Simulation summary

Within r2SCAN+rVV10, non-crystalline Si16B36N27H21 (at.%, ρ = 2.786 g/cm³) (remark: a learned potential made the glass; the glass is under strong stress) is found to have a vibrational entropy at room temperature of 0.843 k_B per atom and a zero-point energy (ZPE) of 157 meV atom⁻¹.
Within DFT-r2SCAN, tetragonal Pd8Cu (I4/mmm, tetragonal) is found to have an energy above the ground-state hull of 2 meV atom⁻¹, a cohesive energy Ec of 4.10 eV per atom, a DOS(EF) of 1.37 per eV per atom, a bare Sommerfeld coefficient of 28.98 mJ/(mol K²) and a density of 11.58 g/cc.
Within DFT-r2SCAN, tetragonal Mg4Zr3 (I4/mmm, tetragonal) is found to have an energy above the ground-state hull of 11 meV atom⁻¹, a cohesive energy Ec of 3.43 eV per atom, a DOS(EF) of 0.61 per eV per atom, a bare Sommerfeld coefficient of 10.01 mJ/(mol K²) and a density of 3.90 g/cc.
Within DFT-r2SCAN, alpha-LiNH2 (I-4) is found to have a lattice vibrational entropy at 50 K of 2.0 J/(mol K), a lattice vibrational entropy at 100 K of 9.2 J/(mol K), a lattice vibrational entropy at 200 K of 30.0 J/(mol K), a lattice vibrational entropy at 298 K of 49.6 J/(mol K), a lattice vibrational entropy at 600 K of 94.8 J/(mol K) and a lattice vibrational entropy at 1000 K of 133.6 J/(mol K).
tetragonal La4Ga (P-42_1c, tetragonal) was studied in DFT-r2SCAN, where its energy above the ground-state hull equals 59 meV atom⁻¹, its cohesive energy Ec equals 3.96 eV per atom, its DOS(EF) equals 1.07 per eV per atom, its bare Sommerfeld coefficient equals 12.55 mJ/(mol K²) and its density equals 6.18 g/cc. Experimentally, La4Ga (amorphous, metallic glass) has a Sommerfeld coefficient of 7.3 ×10⁻⁴ k_B/K per atom (low-temperature specific heat).
Within DFT-r2SCAN, orthorhombic V2Ni3 (Cmcm, orthorhombic) is found to have an energy above the ground-state hull of 27 meV atom⁻¹, a cohesive energy Ec of 4.85 eV per atom, a DOS(EF) of 0.70 per eV per atom, a bare Sommerfeld coefficient of 8.30 mJ/(mol K²) and a density of 8.03 g/cc.
Γ-Fe4Zn9 was studied in DFT-r2SCAN, where its energy above the ground-state hull equals 0.0 meV atom⁻¹, its cohesive energy Ec equals 2.48 eV per atom, its DOS(EF) equals 0.31 per eV per atom, its bare Sommerfeld coefficient equals 9.6 mJ/(mol K²) and its density equals 7.70 g/cc.
rhombohedral graphite (carbon) (C) was studied in r2SCAN+rVV10, where its energy above the ground-state hull equals 0.0 meV atom⁻¹, its cohesive energy Ec equals 7.71 eV per atom, its DOS(EF) equals 0.002 per eV per atom, its bare Sommerfeld coefficient equals 0.005 mJ/(mol K²) and its density equals 2.28 g/cc. In the lab, C (diamond, Fd-3m) shows a cohesive energy of 170.9 kcal/mol, or 7.411 eV per atom (heat of sublimation). In the lab, C (graphite) shows a Sommerfeld coefficient of 0.0138 mJ/(mol K²) (natural Madagascar graphite, fit below 1 K, low-temperature specific heat). In the lab, C (graphite, P63/mmc) shows a density of 2.2 g/cm³ (293 K, average).
tetragonal Y2Ir3PdSi4 (P-4m2, tetragonal) was studied in DFT-r2SCAN, where its energy above the ground-state hull equals 43 meV atom⁻¹, its cohesive energy Ec equals 6.32 eV per atom, its DOS(EF) equals 0.42 per eV per atom, its bare Sommerfeld coefficient equals 9.8 mJ/(mol K²), its density equals 9.67 g/cc and its ΔEf with SOC equals -1.076 eV per atom.
Within PBEsol, harmonic, at constant volume, monoclinic Li5Ni4GaTi2O12 (C2, monoclinic) is found to have a PBEsol harmonic phonon heat capacity CV at 298 K of 468 J/(mol K).
monoclinic La6Pt2In (C2/m, monoclinic) was studied in DFT-r2SCAN, where its energy above the ground-state hull equals 82 meV atom⁻¹, its cohesive energy Ec equals 4.85 eV per atom, its DOS(EF) equals 0.84 per eV per atom, its bare Sommerfeld coefficient equals 17.91 mJ/(mol K²), its density equals 8.27 g/cc and its ΔEf with SOC equals -0.688 eV per atom.
Within DFT-r2SCAN, orthorhombic Mg6ZnSb (Amm2, orthorhombic) is found to have an energy above the ground-state hull of 141 meV atom⁻¹, a cohesive energy Ec of 1.84 eV per atom, a DOS(EF) of 0.31 per eV per atom, a bare Sommerfeld coefficient of 5.76 mJ/(mol K²), a density of 3.20 g/cc and a ΔEf with SOC of -0.051 eV per atom.